DFT results

ordered Cd₀.₅Hg₀.₅S [I4̄2d] was studied in r²SCAN, where its theoretical electronic band gap equals 0.6 eV.
Within r²SCAN, Sc₂ZnN [Cmcm] is found to have a B_0 of 115 GPa.
Within r²SCAN, LaScGa₂ [Fm3̄m] is found to have an imaginary part of the interband dielectric function at 0.5 eV of 7.0, an imaginary part of the interband dielectric function at 0.75 eV of 24, an imaginary part of the interband dielectric function at 1 eV of 35, an imaginary part of the interband dielectric function at 1.25 eV of 43, an imaginary part of the interband dielectric function at 1.5 eV of 40 and an imaginary part of the interband dielectric function at 2 eV of 26.
Within r²SCAN+rVV10, Cs₂PaI₈ [C2/m] is found to have a Pa-6d N(E_F) per eV per Pa atom of 0.00, a Pa-5f N(E_F) per eV per Pa atom of 1.53 and an I-5p N(E_F) per eV per I atom of 0.077.
the calcium oxide (100)/monoclinic hafnium oxide (111̄) heterointerface was studied in r²SCAN+rVV10 with HSE06 band edges, where its valence band offset of CaO with respect to HfO₂ equals 1.30 eV and its conduction band offset of CaO with respect to HfO₂ equals 0.943 eV.
TiPd₄Zn₅ [P4/mmm] was studied in r²SCAN, where its resistivity–mean free path product along the worst axis equals 50.8 ×10⁻¹⁶ Ω m².
indium niobate [P2/c] was studied in PET-MAD-S 1.6 (machine-learned potential), where its lowest optical-branch frequency at the BZ center (negative for an imaginary mode) equals 115.6 cm⁻¹.
Within HSE, CsLiMnTe₂ [I4̄m2] (biaxial ε_∥ = -1.6%, (001) plane) (remark: not the ground state; without LO-TO splitting) is found to have a top zone-centre optical mode of 316 cm⁻¹.
the zinc pyrovanadate (021)/copper gallium sulfide (110) heterointerface was studied in r²SCAN+rVV10 with HSE06 band edges, where its valence band offset of Zn₂V₂O₇ with respect to CuGaS₂ equals -2.53 eV and its conduction band offset of Zn₂V₂O₇ with respect to CuGaS₂ equals -1.26 eV.
Within DFT-LDA, LaYAgAl [P4mm] is found to have a theoretical electronic band gap of 0.0 eV.
La₂Pd₃Ga₄Sn [P4̄m2] was studied in r²SCAN, where its resistivity–mean free path product along the worst axis equals 42.9 ×10⁻¹⁶ Ω m².
Within r²SCAN+rVV10 shifted to the HSE06 gap, YNb6Cl18 [R-3] is found to have an absorption coefficient at 589 nm from direct transitions of 3.1 per μm.